{"formula": "monoclinic CoRh2", "sg": "Cm", "xc": "r2SCAN", "log moment slope with log volume": 1.45, "hydrostatic bulk modulus [GPa]": 241}
{"formula": "orthorhombic Y2AlGe", "sg": "Amm2", "xc": "r2SCAN", "log moment slope with log volume": -0.40, "hydrostatic bulk modulus [GPa]": 76.3}
{"formula": "tetragonal VCr2PtN", "sg": "P4/mmm", "xc": "r2SCAN", "log moment slope with log volume": 1.34, "hydrostatic bulk modulus [GPa]": 208}
{"formula": "tetragonal MgCrPt6", "sg": "P4/mmm", "xc": "r2SCAN", "log moment slope with log volume": 0.76, "hydrostatic bulk modulus [GPa]": 220}
{"formula": "trigonal Sc7Mg2", "sg": "P-31m", "xc": "r2SCAN", "log moment slope with log volume": 1.12, "hydrostatic bulk modulus [GPa]": 51.4}
{"formula": "WFe2Pt9", "sg": "P4/mmm", "xc": "r2SCAN", "log moment slope with log volume": 0.29, "hydrostatic bulk modulus [GPa]": 257}